Computed values

orthorhombic Cu₄CdCaO₆ in Pmm2, -0.5% biaxial strain in the (001) plane | PET-MAD-S 1.6 (machine-learned potential) | volume: 11.9 Å³ per atom
tetragonal Hf₂Y₂O₅Se₂ in I4/mmm, Hf antisite on the Y site, in the growth that favours it most | r²SCAN with HSE06 band edges (remark: further charges may be stable) | formation energy with Fermi level in mid gap: 0.99 eV
trigonal In₂CaCs₃Br₉ in P3̄m1 | r²SCAN+rVV10 | absorption of a small sphere in water (400 to 700 nm): 1.9 μm²/μm³ | absorption of a small sphere in water (700 to 1350 nm): 11 μm²/μm³
a-Hf–Zr–Al–Si–O–N (26.6 at.% Hf, 6.6 at.% Zr, 3.9 at.% Al, 2 at.% Si, 30.5 at.% O and 30.5 at.% N) | r²SCAN+rVV10 (remark: a learned potential made the glass) | harmonic heat capacity (500 K): 0.342 J/(g K) | harmonic heat capacity (600 K): 0.355 J/(g K)